Computed values

* monoclinic RbAcW2O8 (C2/m): r2SCAN + SOC SOC-induced valence-band spin splitting 0.00 meV, α (VB spin splitting) 0.00 eV Å, conduction-band spin splitting 0.00 meV, SOC-induced spin-splitting parameter α (conduction band) 0.00 eV Å
* tetragonal Cs4OAt2 (I4/mmm): r2SCAN + SOC SOC-induced valence-band spin splitting 0.00 meV, α (VB spin splitting) 0.00 eV Å, conduction-band spin splitting 0.00 meV, SOC-induced spin-splitting parameter α (conduction band) 0.00 eV Å